We ran r2SCAN on hexagonal Al$_{3}$CuRh$_{2}$Zr$_{3}$ [P$\bar{6}$2m] (remark: metallic, and in good metals electrons carry most of the heat) and found that its B/G is 2.24, its longitudinal sound velocity is 5.95 km/s, its speed of sound (transverse waves) is 3.15 km/s, its mean sound velocity v$_{m}$ is 3.52 km/s, its Debye temp. is 408 K and its minimum lattice thermal conductivity is 1.0 W/(m K).
When monoclinic RhCuTlBr$_{6}$ [C2] is calculated with HSE06, the computed E$_{g}$ (direct) is 1.45 eV and the computed band gap with SOC is 1.39 eV.
We ran r2SCAN with spin–orbit coupling on holes in cubic InBiBa$_{2}$O$_{6}$ [Fm$\bar{3}$m] (remark: The undoped crystal's own electrons and holes change the coefficient by 10 μV/K or more up to 10¹⁹ per cm³ at 300 K, up to 10²⁰ at 600 K and up to 10²¹ at 900 K, and the second set's often at heavier doping and lower temperature too. Those values, of which some even have their sign reversed, hang on the gap, and on giving electrons and holes the same relaxation time. r2SCAN usually makes a gap too narrow. HSE06 gives these bands a gap of 0.89 eV) and found that its thermopower at 600 K for a doping level of 1e+18 cm⁻³ is -81 uV/K, its thermopower at 600 K for a doping level of 1e+19 cm⁻³ is -61 uV/K, its thermopower at 600 K for a doping level of 1e+20 cm⁻³ is 204 uV/K and its thermopower at 600 K for a doping level of 1e+21 cm⁻³ is 241 uV/K.
When GaAlN2 [R-3m] (+1.5% uniaxial strain along [0001]) is calculated with MACE-MPA-0 (machine-learned potential), the total energy per atom referenced to zero strain is 3.078 meV/atom and the uniaxial tensile stress (negative in compression) is 7.292 GPa.
We ran r2SCAN on tetragonal Nb$_{5}$Ta$_{4}$ [I4/mmm] (remark: metallic, and in good metals electrons carry most of the heat) and found that its B/G is 4.03, its longitudinal sound velocity is 4.54 km/s, its speed of sound (transverse waves) is 1.96 km/s, its mean sound velocity v$_{m}$ is 2.21 km/s, its Debye temp. is 251 K and its minimum lattice thermal conductivity is 0.68 W/(m K).
When Se$_\text{O}$ (site 6 of 6) in monoclinic NbLaCa$_{2}$O$_{6}$ [Pc] (1 of 24 replaced) is calculated with PBEsol, the energy of substitution is 4.01 eV.
When monoclinic Ga$_{3}$AgHf$_{2}$ [Cm] is calculated with r2SCAN, the spectral reflectance R(λ) at 450 nm is 49 %, the spectral reflectance R(λ) at 550 nm is 49 %, the spectral reflectance R(λ) at 633 nm is 50 % and the spectral reflectance R(λ) at 650 nm is 50 %.
We ran r2SCAN on Sc5ZrPt4 [P4/mmm] and found that its incompressibility is 119 GPa.
When orthorhombic Sn$_{4}$Se$_{3}$Te [Cmmm] (+2.4% (010) biaxial strain, out-of-plane dimension fixed) is calculated with PET-OMat-S (machine-learned potential), the total energy per atom referenced to zero strain is 11.97 meV/atom and the avg. in-plane stress (+ = tension) is 2.565 GPa.
We ran r2SCAN+rVV10 on Pd (111) (Fm$\bar{3}$m) on Zn$_{2}$PN$_{3}$ (100) (Cmc2$_{1}$) (remark: this method failed a lab check: work of separation) and found that its work of separation is 2.07 J/m^2.
When cubic Rh$_{7}$Sc$_{4}$Si$_{6}$ [Im$\bar{3}$m] is calculated with r2SCAN, the Sc-3d N(E$_{F}$) per eV per Sc atom is 0.63, the Rh-4d N(E$_{F}$) per eV per Rh atom is 0.33 and the Si-3p N(E$_{F}$) per eV per Si atom is 0.32.
We ran r2SCAN on tetragonal Ru$_{2}$MgSc$_{3}$ [P4/mmm] and found that its one-dimensional r.m.s. amplitude of vibration of scandium atoms at 298 K is 0.082 angstrom, its one-dimensional r.m.s. amplitude of vibration of magnesium atoms at 298 K is 0.106 angstrom and its one-dimensional r.m.s. amplitude of vibration of ruthenium atoms at 298 K is 0.075 angstrom.
When diamond (100) contacted by NbO is calculated with r2SCAN with HSE06 band edges (remark: this method failed its lab check), the n-type Schottky barrier is 4.17 eV and the p-type Schottky barrier is 1.13 eV.
When Mo$_\text{Al}$ in YAG (Al$_{5}$Y$_{3}$O$_{12}$) [Ia$\bar{3}$d] (16a site at (0, 0, 0)) is calculated with HSE06, the spectral width of the emission at room temperature (h⁺ capture, initial q = 0) is 0.73 eV.
We ran AM05 on tetragonal TaZr$_{4}$C$_{4}$ [I4/m] (remark: doubtful: it includes the strain energy of another functional's geometry) and found that its E$_{form}$ is -0.78 eV atom⁻¹.
We ran r2SCAN+U on MgMnP4O12 [C2/c] and found that its phonon free energy at 50 K is 97 meV/atom, its phonon free energy at 100 K is 96 meV/atom, its phonon free energy at 200 K is 89 meV/atom, its phonon free energy at 298 K is 76 meV/atom, its phonon free energy at 600 K is 6 meV/atom and its phonon free energy at 1000 K is -138 meV/atom.
We ran r2SCAN+U on triclinic NpCaLi$_{2}$Cl$_{8}$ [P$\bar{1}$] and found that its absolute value of eQV_zz/h at the calcium nucleus is 2.72 MHz and its maximum calcium nuclear quadrupole resonance (NQR) frequency is 0.543 MHz.
When 3R-WSe2 [R3m] (at 600 K) is calculated with r2SCAN+rVV10, the phonon frequency below which 50% of the heat is carried is 71 cm-1 and the phonon frequency below which 90% of the heat is carried is 112 cm-1.
We ran HSE06 with spin–orbit coupling on electrons in Sr3Al3TaSi2O14 [P321] and found that its thermopower at room temperature for a doping level of 1e+18 cm⁻³ is -735 uV/K, its thermopower at room temperature for a doping level of 1e+19 cm⁻³ is -537 uV/K, its thermopower at room temperature for a doping level of 1e+20 cm⁻³ is -343 uV/K and its thermopower at room temperature for a doping level of 1e+21 cm⁻³ is -157 uV/K.
We ran r2SCAN shifted to the HSE06 gap on triclinic Ca$_{4}$GeN$_{4}$ [P$\bar{1}$] and found that its computed absorption threshold measured from the band-gap energy is 0.21 eV, its direct optical absorption onset E$_{onset}$ at 10 μm⁻¹ is 3.32 eV, its linear absorption coefficient (direct transitions, 589 nm) is 0.00 per μm and its η$_{max}$ of an ideal 0.5 μm thick solar cell (direct transitions only) is 7.8 %.
When monoclinic C$_{14}$H$_{19}$NO$_{3}$ [P2$_{1}$] is calculated with r2SCAN+rVV10, the computed E$_{g}$ (direct) is 4.78 eV.
We ran r2SCAN and r2SCAN+rVV10 on orthorhombic AlPSe$_{2}$S$_{2}$ [P222] (remark: signs depend on the cell's orientation) and found that its Pockels coefficient r$_{52}$ is 0.64 pm/V, its Pockels coefficient r$_{41}$ is 0.45 pm/V and its Pockels coefficient r$_{63}$ is 0.30 pm/V.
We ran r2SCAN with spin–orbit coupling on holes in SrSc2O4 [Pnma] and found that its highest power factor normalised by the relaxation time at room temperature is 14 ×10¹⁰ W/(m K² s), its highest power factor normalised by the relaxation time at 600 K is 26 ×10¹⁰ W/(m K² s) and its highest power factor normalised by the relaxation time at 900 K is 33 ×10¹⁰ W/(m K² s).
When monoclinic Co$_{2}$MnHf$_{8}$ [C2/m] is calculated with r2SCAN, the ⟨ε$_{2}$^inter⟩ (800–2500 nm) is 30.
When electrons in monoclinic InB$_{3}$O$_{6}$ [C2] is calculated with HSE06 with spin–orbit coupling, the thermopower at room temperature for a doping level of 1e+18 cm⁻³ is -430 uV/K, the thermopower at room temperature for a doping level of 1e+19 cm⁻³ is -237 uV/K and the thermopower at room temperature for a doping level of 1e+20 cm⁻³ is -82 uV/K.
When the O 1s core level of tetragonal scheelite VBiO$_{4}$ [I4$_{1}$/a] (reference: IrO2, in space group 136) is calculated with r2SCAN, the core-electron binding energy (CEBE) measured from the VB top is 528.12 eV, the binding energy shift ΔE$_{B}$ is -1.88 eV, the initial-state BE shift is -2.66 eV and the final-state contribution to the CLS is 0.78 eV.
We ran r2SCAN on orthorhombic VIrO$_{4}$ [Cmmm] and found that its incompressibility is 271 GPa.
We ran r2SCAN+rVV10 on a monoclinic HgCu$_{2}$GeTe$_{3}$S(110) slab [Cm] (Hg-terminated, with Te beneath) and found that its electron work function is 4.87 eV.
We ran r2SCAN on a random alloy of Ta$_{0.5}$Zr$_{0.5}$Ir$_{3}$ [Pm$\bar{3}$m] and found that its volume is 15.1 Å^3/atom.
We ran r2SCAN on orthorhombic Cu$_{3}$LiO$_{2}$ [Ibam] and found that its energy above the convex hull is 13 meV/atom, its E$_{coh}$ is 4.06 eV atom⁻¹ and its ρ$_{calc}$ is 5.81 g/cm3.
When a sheet of triclinic CoAuF$_{6}$ [P$\bar{1}$] (1-layer) is calculated with r2SCAN+rVV10, the cleavage energy E$_{cl}$ is 0.40 J/m^2.
When Fe7SnN2 [P4/mmm] is calculated with r2SCAN, the total m$_{s}$ (with SOC) is 17.88 μB per formula unit.